DFT results

DFT (r2SCAN) run on Pd4Cu5Ge (space group #2) finished: unit cell volume (Z = 1) = 131.7 Å³
HSEsol run on La4Co4AlGa (space group #5) finished: volume of the unit cell = 390.5 Å³, number of atoms in the cell = 20
DFT (r2SCAN) run on AgGa2Si2AsP4 (space group #1) finished: volume of the conventional unit cell (Z = 1) = 202.1 Å³
N12 run on Ba2H2BrCl3 (space group #6) finished: unit cell volume = 204.1 Å³, number of formula units Z = 1